Bi2GeO5 [Cmc2_1]
functional: r²SCAN
RMS atomic displacement (O, a axis, 298 K): 0.114 Å
root mean square displacement (RMSD) of O along the crystallographic b axis at 298 K: 0.107 Å
u_rms of O along c at 298 K: 0.103 Å

Ti5NbPt2 [P-4m2]
functional: r²SCAN
lightness (L*): 84
a* coordinate in CIELAB color space: -2
yellowness (b*): 7
CIE 1976 a,b chroma: 7

CaBiS2Br [C2/m]
functional: RS-DDH+SOC
calculated energy gap: 2.56 eV

Ca3Al2Si3 [Cmcm]
functional: HSE06
calculated energy gap: 0.00 eV